Formula & Functional & Remark & out-of-plane optical permittivity ε$_∞$,⊥ of the film \\
\hline
SrHfO$_3$ (010) on RuAl (100) & r2SCAN+rVV10 & this method missed its lab check & 4.09 \\